We ran r2SCAN on InTaF6 (Fm-3m) and found that its field gradient Vzz (In) is 0.00 ×10²¹ V/m², its field gradient Vzz (Ta) is 0.00 ×10²¹ V/m², its field gradient Vzz (F) is 4.86 ×10²¹ V/m² and its field gradient's asymmetry (F) is 0.00. When CoZr₁₀Sb₅ (I422, #97) is calculated with r2SCAN, the field gradient Vzz (Co) is 3.90 ×10²¹ V/m², the field gradient's asymmetry (Co) is 0.00, the quadrupole coupling size (Co) is 39.6 MHz and the highest NQR line (Co) is 8.50 MHz. When BeNd₂BaO₅ (P2₁/c, #14) is calculated with r2SCAN, the field gradient Vzz (Ba) is 8.92 ×10²¹ V/m², the field gradient's asymmetry (Ba) is 0.43, the quadrupole coupling size (Ba) is 50.9 MHz, the highest NQR line (Ba) is 26.2 MHz, the field gradient Vzz (Be) is 0.185 ×10²¹ V/m² and the field gradient's asymmetry (Be) is 0.84. We ran r2SCAN on RhNi₃Sr₂Ge₄ (P-4m2, #115) and found that its field gradient Vzz (Sr) is 0.61 ×10²¹ V/m², its field gradient's asymmetry (Sr) is 0.77, its quadrupole coupling size (Sr) is 4.49 MHz, its highest NQR line (Sr) is 0.710 MHz, its field gradient Vzz (Rh) is -0.94 ×10²¹ V/m² and its field gradient's asymmetry (Rh) is 0.00. When fluoro-tremolite Mg₅Ca₂Si₈O₂₂F₂ is calculated with r2SCAN, the field gradient Vzz (Ca) is 4.53 ×10²¹ V/m², the field gradient's asymmetry (Ca) is 0.93, the quadrupole coupling size (Ca) is 4.47 MHz, the highest NQR line (Ca) is 0.868 MHz, the field gradient Vzz (F) is -2.49 ×10²¹ V/m² and the field gradient's asymmetry (F) is 0.18. When SrAg5Al7 (Imm2) is calculated with r2SCAN, the field gradient Vzz (Sr) is -0.84 ×10²¹ V/m², the field gradient's asymmetry (Sr) is 0.10, the quadrupole coupling size (Sr) is 6.16 MHz and the highest NQR line (Sr) is 1.03 MHz. When Ir₈Mg (I4/mmm, #139) is calculated with r2SCAN, the field gradient Vzz (Mg) is 0.34 ×10²¹ V/m², the field gradient's asymmetry (Mg) is 0.00, the quadrupole coupling size (Mg) is 1.64 MHz and the highest NQR line (Mg) is 0.492 MHz. When InPdY (Pnma, #62) is calculated with r2SCAN, the field gradient Vzz (In) is 10.1 ×10²¹ V/m², the field gradient's asymmetry (In) is 0.63, the quadrupole coupling size (In) is 189 MHz and the highest NQR line (In) is 30.4 MHz.